r²SCAN+U run on Cr2WO6 (space group Pbcn, #60) finished: overpotential for the oxygen evolution reaction (OER) = 1.17 V, Gibbs free energy change for converting adsorbed OH to adsorbed O = 1.02 eV, Gibbs free energy of OH adsorption = 0.54 eV